| Compound | Symmetry | Functional | Maximum Pockels coefficient r_max [pm/V] | Maximum electro-optic figure of merit n³r [pm/V] | Maximum electro-optic figure of merit n³r/ε (ε along the field) [pm/V] |
|---|---|---|---|---|---|
| Sr2CaWO6 | Pmmn | r²SCAN | 0.00 | 0.00 | 0.00 |
| BiTa7O19 | P6322 | r²SCAN | 1.12 | 14.5 | 0.34 |
| hexagonal YGaO3 | P6_3cm | r²SCAN | 0.61 | 4.73 | 0.41 |
| KSn4(PO4)3 | R3c | r²SCAN | 1.49 | 8.92 | 1.28 |